DFT results

NaP [P212121] by r2SCAN meta-GGA → B/G ratio 2.04, vl 4.85 km/s, transverse acoustic velocity 2.64 km/s, vm 2.95 km/s, Debye temperature 317 K, lower limit of lattice thermal conductivity 0.73 W m-1 K-1
CaPdIn₂ [Cmcm, No. 63], dilute-limit S incorporation by r2SCAN meta-GGA (remark: it replaces In) → ΔH_soln (at solute saturation) 2.74 eV, volume change 2.4 Å³ per solute atom
GaScO3 [R3m] by MACE-MPA-0 (machine-learned potential) → average volume per atom 12.0 Å³ per atom
amorphous lanthanum hafnium oxynitride (Hf/(La+Hf) = 0.4, N/(N+O) = 0.3) by r²SCAN with HSE06's shift (remark: a learned potential made the glass) → theoretical E_Tauc 3.26 eV, refractive index n at λ = 633 nm 2.289
C4H6MnN6O3 [P21/c] by r²SCAN+rVV10 → magnetization M 0.00 μB per atom
CTe₂ [Pbcn, No. 60] by r²SCAN+D3(BJ) → E_form 1.13 eV/atom
Hf₂CdC [R-3m, No. 166] by GGA-PBEsol → E_form -0.62 eV/atom
PdCu₃Zn [C2/m, No. 12] by r2SCAN meta-GGA → Vzz(Pd) -3.27 ×10²¹ V/m², Pd-site field-gradient asymmetry parameter 0.01, Pd NQCC (absolute value) 52.2 MHz, highest ν_NQR(Pd) 15.7 MHz, Vzz(Zn) 2.93 ×10²¹ V/m², Zn-site field-gradient asymmetry parameter 0.01
MoRh2Ga [I4/mmm] by MACE-MPA-0 (machine-learned potential) → E_form -0.33 eV/atom
Zr₃O₃N₂ [Cm, No. 8] by r2SCAN meta-GGA → static dielectric constant ε0 19.0
La₂AuGa₂ [C2/m, No. 12] by r2SCAN meta-GGA → partial DOS of La 5d states at EF per eV and La atom 0.81, partial DOS of La 4f states at EF per eV and La atom 0.098, partial DOS of Au 5d states at EF per eV and Au atom 0.087, partial DOS of Ga 4s states at EF per eV and Ga atom 0.017, partial DOS of Ga 4p states at EF per eV and Ga atom 0.61
Ga₂TeSe₂ [I4₁md, No. 109], hole carriers by HSE06 + SOC → peak thermoelectric power factor per relaxation time at 300 K for a thermopower magnitude of 100 μV/K or more 2.5 ×10¹⁰ W/(m K² s)
MoPt₂Se₆ [C2/m, No. 12] by rev-vdW-DF2 → density of states within about 0.2 eV of the Fermi energy 0.468 states/eV per atom, degree of spin polarisation around EF 4.31 %, maximum spin magnetic moment on a single atom 1.118 Bohr magnetons
SrPdGe3 [I4mm], Cu substituting for Pd, 1 in 5 by optB86b-vdW (remark: doubtful: it includes the strain energy of another functional's geometry) → energy of substitution 1.04 eV
Na2PtTeO6 [P-31c], at 300 K by r2SCAN meta-GGA → third-order anharmonic force in classically sampled thermal configurations as a percent of the harmonic force 14, percent 4-phonon contribution to τ⁻¹ of heat-carrying phonons 9, percentage of κ_lat carried by phonon coherences 3
Sr₆TiO₈ [Fm-3m, No. 225], point defect Srᵢ by r²SCAN with HSE06 band edges (remark: further charges may be stable) → (+1/+2) double donor level above the valence band 3.39 eV, (+1/+2) double donor level below the conduction band 1.36 eV
Ca₃Sc₂O₆ [I4/mmm, No. 139] by r²SCAN+D3(BJ) → lowest zone-center optical phonon frequency (negative if imaginary) -102.5 cm-1, average ε∞ 3.792, direction-averaged n(0) 1.947, optical anisotropy Δn (ne − no) -0.004
Pd₂PtTe₄ [C2/m, No. 12] by r2SCAN meta-GGA → theoretical fundamental gap including spin–orbit effects 0.00 eV
Mn₂P₂O₇ [P2₁/c, No. 14] by r²SCAN+U shifted to the HSE06 gap → refractive index at 589 nm for light polarized at 17° to a 1.69, nb(589 nm) 1.71, n(589 nm) at 24° from c 1.71; vs experimental value: Mn2P2O7 (C2/m): refractive index = 1.695 (at 589 nm)
Mg₂Cd₂Te₃Se [C2, No. 5] by r²SCAN+rVV10 and r²SCAN → strongest infrared line wavenumber 273 cm-1, intensity of the strongest infrared line 295 km/mol, sum of IR intensities 1603 km/mol, largest ωLO among the polar modes 294 cm-1
Mo₀.₂₅W₀.₇₅Te₂/WSSe bilayer by r²SCAN+rVV10 with HSE06 band edges (remark: this method failed a lab check: barrier for holes) → hole barrier from WSSe into Mo₀.₂₅W₀.₇₅Te₂ -0.385 eV
Sc₄Ir₃Pt [R-3m, No. 166] by r2SCAN meta-GGA (remark: elastically unstable) → elastic stiffness constant C11 232 GPa, elastic stiffness constant C12 163 GPa, elastic stiffness constant C13 119 GPa, elastic stiffness constant C33 277 GPa, elastic stiffness constant C44 2.3 GPa, elastic stiffness constant C14 -55.1 GPa
Cd₄SeS₃ [Pmn2₁, No. 31], point defect V_S, 4b site (0.25, 0.33, 0.11), under growth conditions most favorable to the defect by r²SCAN+rVV10 with HSE06 band edges (remark: further charges may be stable) → defect formation energy at the valence band maximum (q = +2) -0.75 eV, defect formation energy at the valence band maximum (q = +1) 0.70 eV, defect formation energy at the valence band maximum (q = 0) 1.23 eV
Mg₃Nb₂O₈ [Cmce, No. 64] by r2SCAN meta-GGA (remark: without LO-TO splitting) → highest Γ-point phonon frequency 872 cm-1